Simulation summary

PET-MAD, harmonic, at constant volume, on a structure that the potential relaxed and DFT didn't run on MgRu2Se5 in Pmn21, No. 31 finished: harmonic phonon heat capacity at 298 K calculated with a machine-learned potential = 184.8 J/(mol K)
r2SCAN meta-GGA run on Zr3NiO in Cmcm finished: vibrational entropy at 50 K = 10.5 J/(mol K), vibrational entropy at 100 K = 43.0 J/(mol K), vibrational entropy at 200 K = 103.5 J/(mol K), vibrational entropy at 298 K = 147.0 J/(mol K), vibrational entropy at 600 K = 229.5 J/(mol K), vibrational entropy at 1000 K = 292.5 J/(mol K)